Ag1 Ga2 Ir2 in P4/mbm | DFT-r2SCAN | elastic stiffness C11: 247 GPa | elastic stiffness C12: 192 GPa | elastic stiffness C13: 136 GPa | elastic stiffness C33: 318 GPa | elastic stiffness C44: 61.1 GPa | elastic stiffness C66: 47.0 GPa